Calculated properties

Calculations on sulvanite Cu3VS4 (No. 215) with r2SCAN yield a cv at 298 K of 0.475 J/(g K). With r2SCAN+U+rVV10, we obtain for β-TiBr3 a cv at 298 K of 0.331 J/(g K). With r2SCAN+rVV10, we obtain for Rb2AgVSe4 (No. 70) a cv at 298 K of 0.294 J/(g K). With r2SCAN, we obtain for olivine-type MgAl2S4 a cv at 298 K of 0.725 J/(g K). With r2SCAN+rVV10, we obtain for BaSn2S5 (No. 56) a cv at 298 K of 0.342 J/(g K). Calculations on Ba2SrI6 (No. 189) with r2SCAN+rVV10 yield a cv at 298 K of 0.197 J/(g K). Calculations on Tl2MoO4 (C2) with r2SCAN yield a cv at 298 K of 0.252 J/(g K). Calculations on alpha-Ba2P2O7 with r2SCAN yield a cv at 298 K of 0.421 J/(g K).